Simulation summary

| Crystal | Symmetry | Case | Method | Remark | Result |
|---|---|---|---|---|---|
| Al6RhRu5 | Cmmm, orthorhombic | - | DFT-r2SCAN | - | NN Ru–Al separation 2.57 Å; NN Rh–Al separation 2.58 Å |
| Ga3MgSr3 | Cmcm, orthorhombic | - | DFT-r2SCAN | - | volume per atom 30 A^3/atom |
| Al5Pt6Mg | C2/m, monoclinic | - | DFT-r2SCAN | - | ε_2^inter(0.5 eV) 49; ε_2^inter(0.75 eV) 35; ε_2^inter(1 eV) 21; ε_2^inter(1.25 eV) 15; ε_2^inter(1.5 eV) 12; ε_2^inter(2 eV) 13 |
| Na3H5Se4O16 | P-1, triclinic | free carriers (electrons) | HSE06 with spin–orbit coupling | - | thermoelectric power at 300 K and a carrier density of 1e+18 cm⁻³ -428 μV K⁻¹; thermoelectric power at 300 K and a carrier density of 1e+19 cm⁻³ -235 μV K⁻¹; thermoelectric power at 300 K and a carrier density of 1e+20 cm⁻³ -81 μV K⁻¹ |
| C49-TiSi2 on Si(111), with segregated Pt | - | - | DFT-r2SCAN | - | interfacial energy 0.82 J m⁻² |
| wolframite-type indium orthovanadate | P2/c, monoclinic | hydrogen interstitial | r2SCAN with HSE06 band edges | - | emission FWHM at 300 K for hole capture in charge state 0 0.53 eV |
| Ga4HgP4Se | R3m, rhombohedral | nitrogen incorporated on the selenium sublattice, in the growth regime where the defect forms most readily | r2SCAN with HSE06 band edges | - | defect formation enthalpy with the Fermi energy at midgap 2.49 eV |
| lanthanum disulphide | C2/m, monoclinic | keeping the LaSe2 lattice | DD-RSH-CAM | - | computed E_g 3.2 eV |
| C6H2Br2ClF | P21/c, monoclinic | - | r2SCAN+rVV10 shifted to the HSE06 gap | - | n(589 nm) at 15° from the a axis 1.65; refractive index along the b axis at 589 nm 1.99; refractive index at 589 nm at 18° to the c axis 2.05 |
| AuPrGe | P63mc, hexagonal | - | PBEsol+SOC | - | net magnetization 0.7 μB/atom |
| CuKCl2 | I-42d, tetragonal | ε_biax = +1.5% in the (001) plane | AM05+U | - | computed direct band gap 2.251 eV |
| TaSrF7 | P21/m, monoclinic | lanthanum incorporated on the strontium sublattice, in the growth regime where the defect forms most readily | r2SCAN with HSE06 band edges | further charges may be stable; Its formation energy is below zero at every Fermi level, so either the crystal takes up this defect in bulk, or a competing phase that would limit it isn't listed | defect formation energy ΔH_D,q (q = +1, E_F = E_V) -6.20 eV; defect formation energy ΔH_D,q (q = 0, E_F = E_V) -0.18 eV |
| Co3Ir5 | Cmmm, orthorhombic | aluminum incorporated on the cobalt sublattice (next to 4 Co and 8 Ir), substituted fraction x = 1/12 | DFT-r2SCAN | - | energy of substitution -1.5 eV |
| P63/mmc NbSe2 (0001) on a Pn-3m Cu2O (111) substrate | - | - | r2SCAN+rVV10 | this method failed a lab check: work of separation | work of separation (WoS) 0.801 J m⁻² |
| InRh3Mg2 | Cmmm, orthorhombic | - | DFT-r2SCAN | metallic, and in good metals electrons carry most of the heat | bulk/shear modulus ratio 1.90; compressional wave velocity 5.35 km/s; sound velocity v_T (shear mode) 2.98 km/s; Debye velocity 3.31 km/s; Debye temperature θ_D 397 K; lower limit of lattice thermal conductivity 1.0 W/mK |
| AgLaSeTe | R-3m, rhombohedral | - | DFT-r2SCAN | - | average electron effective mass 0.50 mₑ |